Computed values

Compound; Space group; Theory; Result
Y3Si2F; P-4m2; PBE; "unit cell volume 141.4 Å³; number of atoms in the cell 6"
rhombohedral Li3VS3Se; R3m; PBEsol; "unit cell volume (hexagonal axes) 627.8 Å³; number of atoms in the cell 24; volume per atom 26.16 Å³"
triclinic InGaSe3S2; P1; r2SCAN+rVV10; unit cell volume (7 atoms) 175.5 Å³
Gd2NiPt; Amm2; r2SCAN; unit cell volume (8 atoms) 173.1 Å³
monoclinic Rh4As4Se3S; Cm; PBEsol; "unit cell volume 420.9 Å³; number of atoms in the cell 24; volume per atom 17.54 Å³"
tetragonal SmPrV4Ge4; P4/mmm; PBE; unit cell volume (Z = 1) 183.3 Å³
orthorhombic Ta3Co5; Cmcm; r2SCAN; "unit cell volume 425.9 Å³; number of atoms in the cell 32"
tetragonal Be2CdTe3; I4/mmm; r2SCAN; "unit cell volume 276.5 Å³; number of formula units Z 2"
monoclinic Mg2ZnCd3Se3Te3; Cm; HISS; unit cell volume (Z = 2) 716.2 Å³
tetragonal Ba2SrCu2HgO6; P4/mmm; r2SCAN; "unit cell volume 198.2 Å³; number of atoms in the cell 12"
tetragonal Ca2ScPd4Ge3; P-4m2; PBEsol; "unit cell volume 188.9 Å³; number of atoms in the cell 10"
orthorhombic Al2AsP; Pmc21; r2SCAN; "unit cell volume 173.1 Å³; number of formula units Z 2; volume per atom 21.64 Å³"